DFT results

orthorhombic CaSbO2I (Cmcm) | diffusion Monte Carlo on cohesion (with LDA's fixed nodes, against r2SCAN+rVV10) | DMC correction to E_coh -0.20 eV atom⁻¹